Simulation summary

compound & symmetry & functional & result \\
\hline
VPS4 & C2/m, no. 12 & r2SCAN+rVV10 & effective hole mass for density of states calculations 9.0 mₑ; effective density of states in the valence band at 300 K 6.8e+20 cm^-3; splitting between the top valence band and the next same-spin band 0.00 eV \\
TaS2Br2 & P-1, no. 2 & r2SCAN+rVV10 & effective hole mass for density of states calculations 4.9 mₑ; effective density of states in the valence band at 300 K 2.7e+20 cm^-3; energy separation between the two highest valence bands 0.97 eV \\